Task: estimate the DFT (r2SCAN) result for Ni2SiZn3 in Fd-3m.
Answer: total magnetic moment 0.00 μB per formula unit

Q: What does r2SCAN+rVV10 give for LiLaBi in P63/mmc (remark: the magnetic order is undecided)?
A: The total magnetic moment is 0.44 μB per formula unit.

Task: estimate the r2SCAN+rVV10 result for S2Ta in P63/mmc.
Answer: total magnetic moment 0.71 μB per formula unit

Q: What does DFT (r2SCAN) give for NaIrPb in P4/nmm?
A: The total magnetic moment is 0.00 μB per formula unit.

Task: estimate the DFT (PBEsol) result for MnNiIrPt in Pmmm (remark: another spin order may be lower).
Answer: total magnetic moment 3.54 μB per formula unit

Q: What does DFT (r2SCAN) give for Be2S3Zn in Cc?
A: The total magnetic moment is 0.00 μB per formula unit.

Task: estimate the hybrid DFT (HSE06) result for AlN3Sr3 in P63/m.
Answer: total magnetic moment 0.00 μB per formula unit

Q: What does DFT (r2SCAN) give for Ce2HN5W2 in Amm2?
A: The total magnetic moment is 1.69 μB per formula unit.

Q: What does DFT (r2SCAN) give for B2Pd13 in P-1?
A: The total magnetic moment is 0.00 μB per formula unit.

Q: What does DFT (r2SCAN) give for IrLuSi3 in I4mm?
A: The total magnetic moment is 0.00 μB per formula unit.

Q: What does RPBE give for A15 AlNb3?
A: The total magnetic moment is 0.00 μB per formula unit.

Task: estimate the DFT (PBEsol) result for Fe2MnRh in I4/mmm (remark: doubtful: the run may have ended in a false, metastable or unconverged electronic or spin state).
Answer: total magnetic moment 0.00 μB per formula unit

Q: What does r2SCAN+D4 give for AsBiO3 in P21/c?
A: The total magnetic moment is 0.00 μB per formula unit.

Q: What does hybrid DFT (HSE06) give for F6OsPb in R-3m (remark: another spin order may be lower)?
A: The total magnetic moment is 2.0 μB per formula unit.

Q: What does hybrid DFT (HSE06) give for O3V2 in R-3 (remark: another spin order may be lower)?
A: The total magnetic moment is 4.0 μB per formula unit.

Task: estimate the DFT (r2SCAN) result for Co3P in Pnma.
Answer: total magnetic moment 3.51 μB per formula unit